Calculated properties

r2SCAN predicts that Li$_{4}$SrAl (#191) has a conventional cell volume (Z = 1) of 143.5 Å³.
PBE predicts that Li$_{2}$GeTeO$_{6}$ (#146) has a volume of the unit cell (hexagonal axes) of 293.7 Å³ and a number of atoms in the cell of 30.
PBEsol predicts that AlAg (#129) has a volume of the conventional unit cell of 64.97 Å³ and a number of atoms in the cell of 4.
PBEsol predicts that La$_{3}$Ni$_{2}$B$_{2}$N$_{3}$ (#139) has a conventional cell volume of 273.8 Å³ and a number of formula units Z of 2.
LDA gives SnGeSi$_{4}$ (#119) a volume of the unit cell (12 atoms) of 262.3 Å³.
r2SCAN predicts that TaPd$_{3}$Au$_{2}$ (#65) has a volume of the conventional unit cell of 191.6 Å³ and a number of atoms in the cell of 12.
PBE predicts that K$_{6}$TaNbO$_{16}$ (#5) has a cell volume of 769.3 Å³ and a number of formula units Z of 2.
LDA gives fluorite-type silicon(IV) oxide a cell volume of 93.17 Å³, a number of formula units Z of 4 and a volume per atom of 7.764 Å³.
r2SCAN+D3(BJ) predicts that MgNbVO2F8 (Cm) has a volume of the unit cell of 382.9 Å³, a number of atoms in the cell of 26 and a volume per atom of 14.73 Å³.
PBEsol predicts that Sr$_{3}$CaF$_{8}$ (#139) has a unit cell volume of 365.7 Å³ and a number of formula units Z of 2.
r2SCAN gives Y2SiTe (I41/amd) a unit cell volume of 440.5 Å³, a number of atoms in the cell of 16 and a volume per atom of 27.53 Å³.
r2SCAN+U predicts that ScCm$_{7}$Mo$_{6}$O$_{30}$ (#148) has a cell volume (hexagonal axes) of 1661 Å³ and a number of atoms in the cell of 132.
r2SCAN predicts that PbZrO3 (R-3c) has a cell volume (hexagonal axes, Z = 6) of 425.4 Å³ and a volume per atom of 14.18 Å³.
PET-OMAD-S (machine-learned potential) predicts that V$_{6}$RhGa (#200) has a volume of the conventional unit cell (8 atoms) of 105.1 Å³.
r2SCAN predicts that La$_{8}$SbPTe$_{6}$ (#12) has a volume of the conventional unit cell (32 atoms) of 1074 Å³.
PBEsol predicts that MgGe$_{2}$O$_{5}$ (#15) has a unit cell volume of 362.3 Å³ and a number of formula units Z of 4.